Calculated properties

Rb2HfF6 (11-20) surface [P-3m1], t_film = 12.2 Å | r2SCAN | calculated smallest direct gap: 7.240 eV
Mg5Zn2 [C2/c] | r2SCAN | ε2^inter(3 eV): 5.3 | ε2^inter(5 eV): 1.0
CsCo2PuCl8 [R32] | r2SCAN+U+rVV10 | Co atomic magnetic moment μ(Co): 2.55 μB | Pu atomic magnetic moment μ(Pu): -4.69 μB
Y3In5O12 [Ia-3d], at T = 300 K | r2SCAN | cutoff frequency for 50% of the phonon heat transport: 42 cm^-1 | cutoff frequency for 90% of the phonon heat transport: 135 cm^-1
SrCaGa4O8 [Imm2] | r2SCAN | dν/dP of the highest-wavenumber mode: 4.4 cm-1/GPa | mode gamma of the highest-energy phonon: 0.51 | min. Grüneisen γ (modes ≥ 50 cm-1): -0.8 | K0: 92 GPa
Ba2CoSn [R3m] | PBEsol | cell volume per atom: 38.2 Å³ per atom
HfPN3 [C2/c], conduction-band electrons | r2SCAN with spin–orbit coupling | thermopower at 900 K for a doping level of 1e+18 cm⁻³: -714 μV K⁻¹ | thermopower at 900 K for a doping level of 1e+19 cm⁻³: -515 μV K⁻¹ | thermopower at 900 K for a doping level of 1e+20 cm⁻³: -317 μV K⁻¹ | thermopower at 900 K for a doping level of 1e+21 cm⁻³: -122 μV K⁻¹
LaNiPdAs2 [P4/nmm] | r2SCAN | resistivity–mean free path product along the worst axis: 40.4 ×10⁻¹⁶ Ω m²